Simulation summary

According to r2SCAN+rVV10, Hg1 Po1 Sn1 (No. 129) has an energy above hull (E_hull) of 40 meV per atom, an atomization energy per atom of 2.28 eV per atom, a D(EF) of 0.10 per eV per atom, a bare Sommerfeld coefficient of 0.69 mJ/(mol K²), a ρ of 9.38 g/cc and a SOC-corrected formation energy of 0.002 eV per atom.